## cubic Co₈Mn₃AlGa₄ in Pm3̄m
HSEsol results
remark: another spin order may be lower
net magnetic moment: 20.20 μB/formula unit

## monoclinic Pt₂Pd₂Ni₅ in C2/m
DFT-LDA results
total magnetic moment per formula unit: 4.60 μB

## cubic CoIrBeSi in F4̄3m
r²SCAN results
net moment per formula unit: 0.00 μB

## trigonal Ni₃Pt₂Sn₄ in P3m1
r²SCAN results
net magnetic moment: 0.00 μB/formula unit

## TaNiGe in P4/nmm
r²SCAN results
magnetic moment: 0.00 μB per formula unit

## NaDyCu6O8 in Pm-3
r2SCAN+U results
remark: 4f moments left out
magnetic moment per formula unit: 0.00 μB

## cubic AcN in Fm3̄m
r²SCAN results
total magnetic moment per formula unit: 0.00 μB

## tetragonal PaCoPN in P4/nmm
r²SCAN results
total spin moment: 0.6 μB per formula unit

## tetragonal LaPdGa₆ in P4/mmm
r²SCAN results
magnetic moment per formula unit: 0.00 μB

## rhombohedral Fe₃TeO₆ in R3
GGA-PBEsol results
remark: another spin order may be lower
magnetic moment: 4.10 μB per formula unit

## tetragonal Mn₇Pd₉ in I4/mmm
HISS results
total magnetic moment per formula unit: 4.71 μB

## hexagonal Mn₂MoN₃ in P6₃/mmc
r²SCAN results
net moment per formula unit: 0.00 μB

## Mn2Fe3Ge in P63/mmc
HSE12s results
magnetic moment per formula unit: 18.42 μB

## Sc2MnRuCo4C2 in I4/mmm
r²SCAN results
remark: another spin order may be lower
net magnetisation per formula unit: 5.33 μ_B

## hexagonal Ta₃Ir₃Ge₂C in P6₃/mcm
r²SCAN results
net moment per formula unit: 0.00 μB

## LaMnFeCrN4 in P1
r²SCAN results
total spin moment: 0.12 μB/formula unit

## Zn35CrO36 in P3m1
r²SCAN results
total spin moment: 3.21 μB/formula unit

## GdThTe6 in Amm2
r2SCAN+rVV10 results
magnetic moment per formula unit: 0.00 μB

## rhombohedral MgFeF₆ in R3̄
HSE results
remark: another spin order may be lower
net moment per formula unit: 4.0 μB

## trigonal CoTaTe₂ in P3m1
r²SCAN results
net magnetisation per formula unit: 0.00 μ_B

## tetragonal Sc₂Mn₃Al₄ in I4/mmm
r²SCAN results
magnetic moment: 0.00 μB per formula unit

## rhombohedral Sr₂N in R3̄m
r²SCAN results
M_tot: 0.00 μB per formula unit

## tetragonal Fe₅PtNi₄ in P4/mmm
GGA-PBEsol results
remark: another spin order may be lower
total magnetic moment: 16.07 μB/formula unit

## tetragonal AgCu₃O₄ in P4₂/m
r²SCAN results
magnetic moment: 0.00 μB/formula unit

## tetragonal BiSn₇F₃₂ in P4/mmm
optB86b-vdW results
magnetic moment: 0.00 μB per formula unit

## cubic LiAg₃O₄ in P4̄3n
r²SCAN results
total magnetic moment: 0.00 μB per formula unit

## triclinic Zn₇FeTa₈O₂₈ in P1
r²SCAN results
remark: the magnetic order is undecided
total spin moment per formula unit: 4.00 μB

## In4Se3 in R-3m
r²SCAN results
total spin moment per formula unit: 0.00 μB

## tetragonal Co₂NiPt in I4/mmm
rSCAN results
remark: another spin order may be lower
total spin moment per formula unit: 5.05 μB

## rhombohedral Nb₄Mo₂Co₇ in R3m
GGA-PBEsol results
remark: another spin order may be lower
magnetic moment: 0.98 μB per formula unit

## Pd5Br2Cl8 in Cm
r2SCAN+rVV10 results
magnetic moment per formula unit: 0.00 μB

## La5Ga2Bi2 in Cmce
r2SCAN+rVV10 results
magnetic moment: 1.05 μB per formula unit